First-principles data

Compound & Space group & System & Functional & Remark & Drude plasma energy (in the basal plane) [eV] \\
\hline
beta-LiAl & Fd-3m & uniaxially strained by +3% along [111] & PW91 & doubtful & 2.803 \\